{"formula": "monoclinic Lu₂Si₂O₇", "sg": "P2₁/c, #14", "xc": "r2SCAN", "strongest infrared line wavenumber [cm^-1]": 912, "maximum IR mode intensity [km/mol]": 2130, "sum of IR intensities [km/mol]": 8905, "highest longitudinal-optic (LO) polar mode frequency [cm^-1]": 1177}